Computed values

- ordered SrHf₀.₅Ti₀.₅O₃ in P4/mmm: PBE volume of the unit cell 133.0 Å³, number of atoms in the cell 10
- ScTlSe₂O₈ in P3̄m1: PBEsol conventional cell volume (12 atoms) 205.7 Å³
- Na2IrF6 in P-31m: HSE06 volume of the conventional unit cell (Z = 1) 122.0 Å³
- ScPt2In in I-4m2: BEEF-vdW unit cell volume (Z = 2) 144.4 Å³
- Co₂NiFe in I4/mmm: PET-OMat-S (machine-learned potential) cell volume (Z = 2) 88.40 Å³
- MgZn3O4 in Amm2: PW91 volume of the conventional unit cell (16 atoms) 205.7 Å³, volume per atom 12.86 Å³
- Mg₂NbPd₃ in P4/mmm: PET-OMat-S (machine-learned potential) volume of the conventional unit cell (Z = 1) 97.31 Å³, volume per atom 16.22 Å³
- CuFeTa₂O₇ in C2: PBEsol cell volume V 281.9 Å³, number of formula units Z 2
- Ta₂GaC in R3m: rev-vdW-DF2 cell volume (hexagonal axes) 169.9 Å³, number of formula units Z 3
- H₄GeNBr₃ in R3: rev-vdW-DF2 (remark: doubtful: it relaxed to a cell whose proportions differ from the given one's by over 8%) conventional cell volume (hexagonal axes) 515.7 Å³, number of formula units Z 3
- ordered InTe₀.₅Se₀.₂₅S₀.₂₅ in Pm: PBE+D3(BJ) unit cell volume (8 atoms) 254.0 Å³
- Se in Pmma: PBEsol conventional cell volume 88.21 Å³, number of atoms in the cell 4
- LuInC₃N₆ in R3c: rev-vdW-DF2 conventional cell volume (hexagonal axes) 982.3 Å³, number of atoms in the cell 66
- WNi₂ in Immm: PBEsol cell volume V (Z = 2) 72.05 Å³
- InSI in P21/c: r2SCAN+rVV10 unit cell volume 383.4 Å³, number of formula units Z 4
- Sc4O5 in I4/m: r2SCAN unit cell volume 209.2 Å³, number of atoms in the cell 18
- Y₃FeO₆ in Cmc2₁: r2SCANh conventional cell volume (Z = 4) 529.6 Å³, volume per atom 13.24 Å³
- Pt₂Al₉ in P2₁/c: PBEsol cell volume (Z = 2) 358.6 Å³
- CsRbHgTe in P4222: TM conventional cell volume 651.1 Å³, number of formula units Z 4
- In₂(CN₂)₃ in P321: r2SCAN cell volume (66 atoms) 915.4 Å³
- ZrAlSb₂ in Amm2: PET-OMat-S (machine-learned potential) unit cell volume (Z = 2) 185.0 Å³
- ScInGa₂Al₂N₆ in Cm: PBEsol volume of the conventional unit cell (24 atoms) 292.0 Å³
- Ba₂Cr₃As₂O₂ in I4/mmm: r2SCAN+rVV10 unit-cell volume 339.3 Å³, number of formula units Z 2
- half-Heusler LuNiBi: r2SCAN cell volume V (Z = 4) 257.4 Å³